First-principles data

1. magnesium boron nitride [P4/mmm, No. 123], -1% biaxial strain in the (001) plane: mBJ median ħω of optical transitions 9.022 eV
2. cubic perovskite potassium niobate, +3% uniaxial strain along [001]: AK13 median ħω of optical transitions 5.063 eV